DFT results

orthorhombic Sn2Ag5Ca [Immm, orthorhombic] by DFT-r2SCAN -> Drude plasma energy ħΩ_p 5.22 eV, root-mean-square Fermi velocity 8.08 ×10⁵ m/s, ρ·λ 15.1 ×10⁻¹⁶ Ω m², minimum unscreened plasma frequency 4.99 eV, Drude plasma energy (maximum over directions) 5.59 eV, resistivity scaling figure of merit ρλ for the best axis 13.0 ×10⁻¹⁶ Ω m²
α-Co2SiO4 by PBE0 -> site-resolved spin magnetic moment of Co 2.63 μB; vs measured: ordered moment = 3.87 μB (single crystal, for Co, Co1 site (4a), neutron diffraction)